Calculated properties

IrRh₈ in I4/mmm / mTASK / density of states within about 0.2 eV of the Fermi level: 1.119 states/eV per atom